Computed values

CsBiMgSe3 (space group P21/m) was studied in r²SCAN+rVV10, where its unit cell volume equals 405.0 Å³ and its number of atoms in the cell equals 12. Within HSE06+D3, CdI2-type vanadium(II) chloride is found to have a unit cell volume (3 atoms) of 61.83 Å³. Within DFT-r2SCAN, θ-Ni2Si (space group P63/mmc) is found to have a unit cell volume (Z = 2) of 63.84 Å³. Ba4CoFeN4 (space group P21/m) was studied in DFT-r2SCAN, where its unit cell volume equals 1354 Å³ and its number of atoms in the cell equals 60. I2SeSn3Te (space group Cm) was studied in PET-OMAD-S (machine-learned potential), where its unit cell volume equals 482.9 Å³ and its number of atoms in the cell equals 14. AgAlCoTi (space group P4mm) was studied in EAM (force field) (remark: doubtful: it relaxed to a cell whose proportions differ from the given one's by over 8%), where its unit cell volume (Z = 1) equals 62.95 Å³. Within DFT-r2SCAN, GeH2O4Sr (space group I-42d) is found to have a unit cell volume (32 atoms) of 361.0 Å³. Fe2O3 (space group R-3c) was studied in CHGNet 0.3.0 (machine-learned potential), where its unit cell volume (hexagonal axes) equals 320.0 Å³, its number of formula units Z equals 6 and its volume per atom equals 10.67 Å³. Within PET-OMAD-S (machine-learned potential), AsBiSb2Sc4 (space group P2/m) is found to have a unit cell volume (8 atoms) of 189.4 Å³. AsGa4N2P (space group I-4) was studied in PET-OMat-S (machine-learned potential), where its unit cell volume equals 260.1 Å³ and its number of atoms in the cell equals 16. cobalt mononitride (space group P-6m2) was studied in DFT-PBEsol, where its unit cell volume (Z = 1) equals 15.56 Å³. Within rev-vdW-DF2, HfS2Se4W2 (space group P3m1) is found to have a unit cell volume (9 atoms) of 192.4 Å³.